Computed values

r2SCAN predicts that Y replacing Hf in a-O0.6667Hf0.1667Si0.1667 (site average, E_F = 0 at the VBM, chemical potentials from bulk hcp Y and hcp Hf) (remark: the same calculation in HSE06 failed its lab check; a learned potential made the glass) has a formation energy in charge state 0 of 2.17 eV and a formation energy in charge state -1 of 2.71 eV.
HSE06 predicts that interstitial N in a-O0.4545Si0.3636N0.1818 (site-averaged, electron reservoir at the VBM and atomic reservoir of N2 molecules) (remark: this method failed its lab check in oxides; a learned potential made the glass; HSE06 spreads holes too much in silica) has a formation energy in charge state +1 of 1.37 eV, a formation energy in charge state 0 of 2.64 eV, a formation energy in charge state -1 of 5.56 eV and a formation energy in charge state -2 of 9.31 eV.
r2SCAN gives P replacing N in a-N-Si (42.9 at.% Si, balance N) (averaged over sites, E_F = E_VBM, chemical potentials from black P and the N2 molecule) (remark: the same calculation in HSE06 failed its lab check in oxides; a learned potential made the glass; a lower structure may be missing) a formation energy in charge state +1 of 3.24 eV, a formation energy in charge state 0 of 3.77 eV and a formation energy in charge state -1 of 6.26 eV.